DFT results

Formula & Symmetry & Functional & Remark & Result \\
\hline
zavaritskite (BiOF) & P4/nmm & r²SCAN+D4 & - & net magnetic moment 0.00 μB/formula unit \\
B2 CoFe & Pm-3m & WC & - & net moment 4.45 μB per formula unit \\
hexagonal Ta3Mn3Sn2 intermetallic & P-6m2 & revTPSS & another spin order may be lower & net magnetic moment 5.39 μB per formula unit \\
Ag3AsS4 & Pmn21 & r2SCAN & - & net moment 0.00 μB/formula unit \\
monoclinic AuSbTeO6 & C2 & r2SCAN & - & net magnetic moment per formula unit 0.00 μB \\
monoclinic praseodymium scandium aluminum nitride (PrSc11Al12N24) & Pm & HSE06 & 4f moments left out & total magnetic moment 0.00 μB per formula unit \\
monoclinic Tl4Al3Ge3O12Cl & P2_1 & r2SCAN & - & total magnetic moment 0.00 μB/formula unit \\
tetragonal SrGeAs2 & I-42d & HSE06+D3 & - & total spin moment per formula unit 0.00 μB \\